* tetragonal Ag$_3$Cl$_2$F (No. 139): r2SCAN field gradient Vzz (Cl) 1.75 ×10²¹ V/m², field gradient's asymmetry (Cl) 0.00, quadrupole coupling size (Cl) 3.46 MHz, highest NQR line (Cl) 1.73 MHz, field gradient Vzz (F) 3.61 ×10²¹ V/m², field gradient's asymmetry (F) 0.00